ZnSiO3 (No. 161) / r2SCAN, of the electrons alone, at long wavelengths / birefringence 0.026 / refractive index 1.929; vs experiment: ZnSiO3 (amorphous): refractive index = 1.65 (at 589 nm)
Ag4HgGe2S7 (No. 9) / r2SCAN, of the electrons alone, at long wavelengths / birefringence 0.139 / refractive index 2.682
Sr2GeO4 (P21/c) / HSE06, of the electrons alone, at long wavelengths / birefringence 0.030 / refractive index 1.759
LuB3O6 (No. 161) / r2SCAN, of the electrons alone, at long wavelengths / birefringence 0.101 / refractive index 1.699